Computed values

With r²SCAN, we obtain for Au5 Ca8 Pd1 in I-4 a ρλ product along the least favorable axis of 26.0 ×10⁻¹⁶ Ω m².
Calculations on Ba6 Br3 H1 Pd2 in C2/m with r2SCAN+rVV10 yield a ρλ product along the least favorable axis of 72.2 ×10⁻¹⁶ Ω m².
With r²SCAN, we obtain for Ni12 Ti1 Zn3 in P4/mmm a ρλ product along the least favorable axis of 28.7 ×10⁻¹⁶ Ω m² and a charge-current spin polarization Pj of 12 %.
Calculations on Ag2 Bi1 O3 in Pnna with r²SCAN yield a ρλ product along the least favorable axis of 350 ×10⁻¹⁶ Ω m².